Calculated properties

When tetragonal Rh5NiMg4 (P4/mmm) is calculated with r2SCAN, the formation enthalpy is -0.3 eV/atom.
We ran r²SCAN+U on tetragonal TiMn2O6 (P4_2/mnm) and found that its formation enthalpy is -2.3 eV/atom.
We ran WC on rhombohedral AgBi4LaS8 (R3m) (remark: doubtful: it includes the strain energy of another functional's geometry) and found that its formation enthalpy is -0.6 eV/atom.
When rhombohedral ZrHgO3 (R-3c) is calculated with r2SCAN, the formation enthalpy is -2.3 eV/atom.
When orthorhombic C11H10Cl2N2O9 (P2_12_12) is calculated with r²SCAN+rVV10, the formation enthalpy is -0.2 eV/atom.
When monoclinic InPdBa3 (C2/m) is calculated with r2SCAN, the formation enthalpy is -0.4 eV/atom.
When ZrAgGe2 (P4/nmm) is calculated with r2SCAN, the formation enthalpy is -0.4 eV/atom.
We ran r2SCAN on orthorhombic NiSrH4 (Cmcm) and found that its formation enthalpy is -0.4 eV/atom.
When monoclinic Zn8AuAg2 (C2/m) is calculated with r2SCAN, the formation enthalpy is 0.0 eV/atom.
When Sr8Mn3N8 (C2/m) is calculated with r2SCAN, the formation enthalpy is -0.8 eV/atom.
When Cs2TiBr2F4 (I4/mmm) is calculated with r²SCAN+rVV10, the formation enthalpy is -3.0 eV/atom.
When trigonal WTa2S4Se2 (P3m1) is calculated with LDA (remark: doubtful: it includes the strain energy of another functional's geometry), the formation enthalpy is -1.0 eV/atom.